Simulation summary

Formula	Symmetry	Case	Method	Harmonic average of the effective mass of holes over crystal directions [m₀]	Strain-induced change in total energy [meV per atom]	Average in-plane normal stress (+ tensile, − compressive) [GPa]
Ta2O5	Cmmm	+1.6% biaxial strain in the (001) plane, other dimensions held	DFT-LDA	2.171	12.44	9.198